We ran HISS on WNbFe (Imma, No. 74) and found that its lowest optical phonon at the zone centre (negative if imaginary) is 90.01 cm⁻¹.

We ran DFT-HSE06 on hafnium(IV) silicate (HfSiO₄) (I4₁/amd, No. 141) (+1.5% uniaxial deformation along [001], cell otherwise fixed) and found that its lowest optical phonon at the zone centre (negative if imaginary) is 144.0 cm⁻¹.